Au2 Cu5 Pd2 [C2/m] / r²SCAN / hull distance 48 meV/atom / cohesion energy 3.91 eV/atom / electronic DOS g(EF) 0.29 per eV per atom / band value of the electronic specific heat coefficient 6.21 mJ/(mol K²) / ρ 12.51 g/cm³ / SOC-corrected formation energy -0.085 eV/atom